Simulation summary

When SrMg3SiN4 (I41/a) is calculated with HSE06, the cell volume is 1786 Å³ and the number of atoms in the cell is 144.
We ran PBEsol on PtPdSe₄ (platinum palladium selenide) (P2/m) and found that its cell volume is 117.0 Å³ and its number of atoms in the cell is 6.
When scheelite lanthanum niobate is calculated with TM, the cell volume (24 atoms) is 336.3 Å³ and the volume per atom is 14.01 Å³.
We ran LDA on BaTaO3 (Pm-3m) and found that its cell volume (Z = 1) is 66.23 Å³ and its volume per atom is 13.25 Å³.
We ran r2SCAN on monoclinic tungsten dioxide and found that its cell volume is 133.1 Å³ and its number of formula units Z is 4.
We ran r2SCAN+rVV10 on Ag2MnSe3S (P63/mmc) and found that its cell volume is 302.8 Å³ and its number of formula units Z is 2.
When LuMgF5 (P21/c) is calculated with r2SCAN, the cell volume is 348.9 Å³, the number of atoms in the cell is 28 and the volume per atom is 12.46 Å³.
When the Ru-In compound RuIn₂ (P4/mmm) is calculated with PBEsol, the cell volume is 62.14 Å³, the number of atoms in the cell is 3 and the volume per atom is 20.71 Å³.